When Li_Ga in a-Ga2O3 (⟨…⟩ over sites) is calculated with DFT-r2SCAN (remark: the same calculation in HSE06 failed its lab check; a learned potential made the glass), the acceptor ionization energy (0/−) is 0.77 eV, the transition level ε(−/2−) measured from the VBM is 0.61 eV and the transition level ε(0/2−) measured from the VBM is 0.69 eV.

We ran DFT-HSE06 on BaSi2O2N2 [Pbcn, No. 60] and found that its calculated minimum direct energy gap is 4.44 eV.

When BaAtF [P4/nmm, No. 129] is calculated with DFT-HSE06, the calculated energy band gap is 4.58 eV.

We ran DFT-PBEsol on Sr3Sc2Ge3O12 garnet (temperature: 300, grain: 20) and found that its four-phonon scattering fraction for heat-carrying phonons at 300 K (BTE, PBEsol) is 4.0 %.

When CrCo2Ge [P4/mmm] (at 6 GPa) is calculated with PBEsol+SOC, the magnetic moment is 1.00 μB/atom.

When Rb3I2Br [P-3m1, No. 164] is calculated with DFT-HSE06, the calculated energy band gap is 4.88 eV.

We ran DFT-r2SCAN on Ba9Ge3N2 [P-3m1, No. 164] and found that its V/N is 34.0 A^3/atom.

When GdLuCu2O2S2 [P4mm, No. 99] is calculated with DFT-HSE06, the calculated energy band gap is 2.56 eV.